Calculated properties

crystal; space group; method; result
Ti2NbAs2; P4/mbm; r2SCAN; resistivity–mean free path product along the worst axis 20.8 ×10⁻¹⁶ Ω m²
Sr2Gd2Ge2O; I4/mmm; r2SCAN; "resistivity–mean free path product along the worst axis 224 ×10⁻¹⁶ Ω m²; transport spin polarization Pt 94 %"
TiVSb; I4/mmm; r2SCAN; resistivity–mean free path product along the worst axis 28.7 ×10⁻¹⁶ Ω m²
Ca4Rh4Si3; C2/c; r2SCAN; resistivity–mean free path product along the worst axis 38.3 ×10⁻¹⁶ Ω m²
Sr2YPt4Sn3; P-4m2; r2SCAN; resistivity–mean free path product along the worst axis 51.2 ×10⁻¹⁶ Ω m²
YSc2Sb; Cmcm; r2SCAN+rVV10; resistivity–mean free path product along the worst axis 66.6 ×10⁻¹⁶ Ω m²
Fe2NiPdN; P4/mmm; r2SCAN; "resistivity–mean free path product along the worst axis 16.5 ×10⁻¹⁶ Ω m²; transport spin polarization Pt -24 %"
Ag3Sb; Pmm2; r2SCAN; resistivity–mean free path product along the worst axis 16.2 ×10⁻¹⁶ Ω m²
NbV6W5; Immm; r2SCAN; resistivity–mean free path product along the worst axis 6.91 ×10⁻¹⁶ Ω m²
V8N; P4_2/mnm; r2SCAN; resistivity–mean free path product along the worst axis 14.0 ×10⁻¹⁶ Ω m²
TiMnGe; P-62m; r2SCAN; "resistivity–mean free path product along the worst axis 54.3 ×10⁻¹⁶ Ω m²; transport spin polarization Pt 35 %"
TaNb6W3; P21/m; r2SCAN; resistivity–mean free path product along the worst axis 8.37 ×10⁻¹⁶ Ω m²
CrCoP2; Pmn2_1; r2SCAN; "resistivity–mean free path product along the worst axis 32.5 ×10⁻¹⁶ Ω m²; transport spin polarization Pt 23 %"
Ba8RhPd3; C222; r2SCAN; resistivity–mean free path product along the worst axis 60.8 ×10⁻¹⁶ Ω m²
Sr2Ga7Ge; P-4m2; r2SCAN; resistivity–mean free path product along the worst axis 87.2 ×10⁻¹⁶ Ω m²
Pd5PtZn6; Immm; r2SCAN; resistivity–mean free path product along the worst axis 17.9 ×10⁻¹⁶ Ω m²
SrPtZn2Ge; Imm2; r2SCAN; resistivity–mean free path product along the worst axis 15.1 ×10⁻¹⁶ Ω m²
ordered LaSb0.75As0.25; Cmmm; r2SCAN+rVV10; resistivity–mean free path product along the worst axis 309 ×10⁻¹⁶ Ω m²
ordered VW0.75Mo0.25; Pmmm; r2SCAN; resistivity–mean free path product along the worst axis 7.72 ×10⁻¹⁶ Ω m²
Cs3AcTh2Te6; C2/m; r2SCAN+rVV10; resistivity–mean free path product along the worst axis 151 ×10⁻¹⁶ Ω m²
La6Ni2Ir; P21/c; r2SCAN; resistivity–mean free path product along the worst axis 39.3 ×10⁻¹⁶ Ω m²
HfTi4Ir; C2/m; r2SCAN; resistivity–mean free path product along the worst axis 24.2 ×10⁻¹⁶ Ω m²
Ag3Bi2SnSe6; C2/m; r2SCAN; resistivity–mean free path product along the worst axis 51.8 ×10⁻¹⁶ Ω m²
LaYPd2In4; Amm2; r2SCAN; resistivity–mean free path product along the worst axis 24.8 ×10⁻¹⁶ Ω m²